Computed values

## C11H13BrN2O2S2 in P-1
r2SCAN+rVV10 results
hole mass (at 17° from c): 3.2 m_e
hole mass (at 25° from the normal to the bc plane): 12 m_e
hole mass (normal to the ac plane): 48 m_e

## SrIn₂P₂(101̄0) [P6₃/mmc] on SrZrO₃(110) [Pm3̄m]
r2SCAN+rVV10 with HSE06 band edges results
valence offset (film less substrate): 4.03 eV
conduction offset (film less substrate): 0.18 eV

## Zr2TiPd9 in P4/mmm
DFT-r2SCAN results
electrons per atom (filled shells, Zr 4d): 2.8
band centre from the Fermi level (filled shells, Zr 4d): -3.92 eV
electrons per atom (filled shells, Ti 3d): 2.6
band centre from the Fermi level (filled shells, Ti 3d): -3.00 eV
electrons per atom (filled shells, Pd 4d): 9.3
band centre from the Fermi level (filled shells, Pd 4d): -3.94 eV

## a-HfO₂–crystalline W₃TaN₄ interface, with 2 interfacial O atoms per nm²
DFT-r2SCAN results
remark: a learned potential made the glass; this method failed its lab check
effective work function: 5.112 eV

## 2H-WS₂, O_S–v_W complex
DFT-HSE06 results
remark: O_S–v_W(-3) may not be converged
net spin moment (charge -3): 1 μB

## La₆CBi₂ in Fm3̄m
r2SCAN+rVV10 results
magnetic moment: 0.3 μB per atom

## α-Na2B4O7 in P-1
SCAN results
calculated band gap: 5.2 eV

## AlSb in P4₂/mnm, holes
r2SCAN+SOC results
remark: The undoped crystal's own electrons and holes change the coefficient by 10 μV/K or more up to 10¹⁸ per cm³ at 900 K, and the second set's often at heavier doping and lower temperature too. Those values hang on the gap, and on giving electrons and holes the same relaxation time. r2SCAN usually makes a gap too narrow. HSE06 gives these bands a gap of 1.12 eV
Seebeck coefficient at 600 K (doping 1e+18 per cm³): 520 μV/K
Seebeck coefficient at 600 K (doping 1e+19 per cm³): 327 μV/K
Seebeck coefficient at 600 K (doping 1e+20 per cm³): 163 μV/K
Seebeck coefficient at 600 K (doping 1e+21 per cm³): 60 μV/K